{"compound": "ordered Ge0.125Si0.875", "space_group": "P-43m, No. 215", "system": "neutral Ge self-interstitial, 32-atom supercell", "method": "DFT-PBE", "greatest distance moved by any host atom [Å]": 0.145}
{"compound": "Hf2AlRbS5O", "space_group": "Cm, No. 8", "system": "neutral Rb self-interstitial, 30-atom supercell", "method": "DFT-PBE", "greatest distance moved by any host atom [Å]": 2.581}
{"compound": "copper oxide (CuO)", "space_group": "P4_2/mmc, No. 131", "system": "neutral interstitial H, 32-atom supercell", "method": "DFT-PBEsol", "greatest distance moved by any host atom [Å]": 0.984}
{"compound": "Ga4In2P3Sb3", "space_group": "Pmm2, No. 25", "system": "neutral interstitial O, 24-atom supercell", "method": "DFT-r2SCAN", "greatest distance moved by any host atom [Å]": 0.410}
{"compound": "titanium tantalum niobium boride (Ti2TaNbB8)", "space_group": "Pmmm, No. 47", "system": "neutral interstitial H, 24-atom supercell", "method": "DFT-PBEsol", "greatest distance moved by any host atom [Å]": 0.033}
{"compound": "ordered LiCl0.5Br0.5", "space_group": "P4/mmm, No. 123", "system": "neutral interstitial H, 32-atom supercell", "method": "DFT-PBE", "greatest distance moved by any host atom [Å]": 0.396}